Computed values

Crystal & Space group & Theory & Result \\
\hline
In$_3$AlSb$_4$ & I-42m & PET-OMat-S (machine-learned potential) & conventional cell volume 557.2 Å³; number of formula units Z 2; volume per atom 34.82 Å³ \\
Cs$_4$Au$_7$Sn$_2$ & R-3m & r2SCAN & conventional cell volume (hexagonal axes) 1231 Å³; number of atoms in the cell 39; volume per atom 31.56 Å³ \\
Sc$_4$RhCu$_2$Pb & R-3m & r2SCAN & conventional cell volume (hexagonal axes) 450.6 Å³; number of atoms in the cell 24; volume per atom 18.77 Å³ \\
cubic CdO$_2$ & Pa-3 & r2SCAN & conventional cell volume (Z = 4) 150.0 Å³; volume per atom 12.50 Å³ \\